Compound  Space group  Theory  Result
RbAgHgCl4  P21/m, no. 11  r²SCAN+rVV10  electric field gradient Vzz at Rb -2.47 ×10²¹ V/m²; Rb quadrupolar asymmetry parameter ηQ 0.55; magnitude of CQ(Rb) 7.97 MHz; highest nuclear quadrupole resonance frequency of rubidium 4.18 MHz; electric field gradient Vzz at Ag 6.60 ×10²¹ V/m²; Ag quadrupolar asymmetry parameter ηQ 0.23
RaSrSiS4  P21/m, no. 11  r²SCAN+rVV10  electric field gradient Vzz at Si 0.22 ×10²¹ V/m²; Si quadrupolar asymmetry parameter ηQ 0.37
KCuUSe3  Cmcm, no. 63  r²SCAN+rVV10  electric field gradient Vzz at K -0.31 ×10²¹ V/m²; K quadrupolar asymmetry parameter ηQ 0.72; magnitude of CQ(K) 0.450 MHz; highest nuclear quadrupole resonance frequency of potassium 0.244 MHz; electric field gradient Vzz at Cu 0.41 ×10²¹ V/m²; Cu quadrupolar asymmetry parameter ηQ 0.99
KPbP  P63mc, no. 186  r²SCAN+rVV10  electric field gradient Vzz at P -3.54 ×10²¹ V/m²; P quadrupolar asymmetry parameter ηQ 0.00
HfFeCo2B  P4/mmm, no. 123  r2SCAN  electric field gradient Vzz at Hf 3.40 ×10²¹ V/m²; Hf quadrupolar asymmetry parameter ηQ 0.00; magnitude of CQ(Hf) 277 MHz; highest nuclear quadrupole resonance frequency of hafnium 59.4 MHz; electric field gradient Vzz at Fe -3.67 ×10²¹ V/m²; Fe quadrupolar asymmetry parameter ηQ 0.00
Ag3Zn12Al  P4/mmm  r2SCAN  electric field gradient Vzz at Al 0.06 ×10²¹ V/m²; Al quadrupolar asymmetry parameter ηQ 0.00; magnitude of CQ(Al) 0.218 MHz; highest nuclear quadrupole resonance frequency of aluminum 0.065 MHz
YMgAu2  P4/mmm, no. 123  r2SCAN  electric field gradient Vzz at Y -2.62 ×10²¹ V/m²; Y quadrupolar asymmetry parameter ηQ 0.00; electric field gradient Vzz at Mg -0.06 ×10²¹ V/m²; Mg quadrupolar asymmetry parameter ηQ 0.00; magnitude of CQ(Mg) 0.281 MHz; highest nuclear quadrupole resonance frequency of magnesium 0.084 MHz
Ba2PtSbN  P4/mmm, no. 123  r²SCAN+rVV10  electric field gradient Vzz at Ba 12.2 ×10²¹ V/m²; Ba quadrupolar asymmetry parameter ηQ 0.08; magnitude of CQ(Ba) 69.8 MHz; highest nuclear quadrupole resonance frequency of barium 34.9 MHz; electric field gradient Vzz at Sb 36.0 ×10²¹ V/m²; Sb quadrupolar asymmetry parameter ηQ 0.00